rhombohedral ZnP₂N₄ in R3̄, (112̄0) surface, outermost layer ZnP₂, subsurface 6 N, from the bulk band edges | r²SCAN | surface ionization energy 6.51 eV
trigonal Cu₂Mg₂Ca₃As₄ in P3̄m1, (101̄2) surface, outermost layer a half layer of Ca, subsurface Cu, from the bulk band edges | r²SCAN | surface ionization energy 2.78 eV
orthorhombic Ag₂ZrSe₂O₆F₂ in Cmce, (010) surface, outermost layer AgO, subsurface Se, from the bulk band edges | r²SCAN | surface ionization energy 5.11 eV
rhombohedral lithium hexafluoroantimonate(V) (LiSbF₆) in R3̄, (011̄2) surface, outermost layer F, subsurface 2 F, from the bulk band edges | HSE | surface ionization energy 12.43 eV
Pb3SnTe4 in P4/mmm, (110) surface | r2SCAN+rVV10 | surface ionization energy 4.53 eV
tetragonal Bi₂Pd₄Zr₃Sb₂ in I4̄2m, (101) surface, outermost layer Pd, subsurface ZrSb, from the bulk band edges | HSE | surface ionization energy 4.26 eV
orthorhombic InLuO₃ in Pnma, (001) surface, film 10.8 angstroms in thickness | GGA-PBEsol | surface ionization energy 5.91 eV
triclinic CaFe₂P₄O₁₄ in P1̄, (001) surface, outermost layer a half layer of CaFe, subsurface O, from the bulk band edges | HSE | surface ionization energy 7.77 eV
bismuthinite (Bi2S3) in Pnma, (101) surface, ending in S over S, from the bulk band edges | HSE | surface ionization energy 6.58 eV
YBi(AsO4)2 in I-4m2, (101) surface, ending in Bi over 2 O, from the bulk band edges | HSE | surface ionization energy 6.51 eV
Re3S4Br in P21/c, (001) surface, ending in S over ReS2, from the bulk band edges | HSE | surface ionization energy 6.49 eV
tetragonal Be₃ZnO₄ in I4̄2m, (110) surface, outermost layer ZnBeO₂, subsurface O, from the bulk band edges | HSE | surface ionization energy 6.93 eV
double perovskite OsLa₂NaO₆, (001) surface, outermost layer a half layer of La, subsurface O, from the bulk band edges | HSE | surface ionization energy 3.51 eV
rhombohedral Ga₇Te₁₀ in R32, (112̄0) surface, outermost layer Te, subsurface 2 Te, from the bulk band edges | r2SCAN+rVV10 | surface ionization energy 5.08 eV
orthorhombic magnesium silicon nitride in Pna2₁, (110) surface, outermost layer MgN, subsurface Mg, from the bulk band edges | r²SCAN | surface ionization energy 5.14 eV
BaNiO2 in Cmcm, (110) surface, ending in Ba over O, from the bulk band edges | r2SCAN+U | surface ionization energy 2.28 eV
orthorhombic Ni₁₁Zn₂O₁₃ in Immm, (011) surface, outermost layer a half layer of O, subsurface Zn, O, Ni, O, Ni, O, Ni, O and Ni, from the bulk band edges | r2SCAN+U | surface ionization energy 5.45 eV
monoclinic SrCo₃P₄O₁₄ in P2₁/c, (100) surface, outermost layer O (out of PO), subsurface a half layer of Sr, P (out of PO) and O, from the bulk band edges | r2SCAN+U | surface ionization energy 6.85 eV
Ba3GeO in Pnma, (001) surface, ending in 2 Ba over Ba, from the bulk band edges | HSE | surface ionization energy 1.80 eV
tetragonal In₂Ba₃O₅F₂ in I4/mmm, (001) surface, outermost layer F, subsurface Ba, from the bulk band edges | r²SCAN | surface ionization energy 3.40 eV
NaY3GeS3 in I4132, (100) surface | r²SCAN | surface ionization energy 3.61 eV
CaAl2Te4 in I422, (100) surface, 12.0 Å film | HSE | surface ionization energy 6.14 eV
KCuO2 in C2/m, (20-1) surface | r2SCAN+U | surface ionization energy 3.17 eV
luzonite-type GaIn₃As₄ in P4̄3m, (100) surface, outermost layer a half layer of In, subsurface 2 As, from the bulk band edges | HSE | surface ionization energy 4.80 eV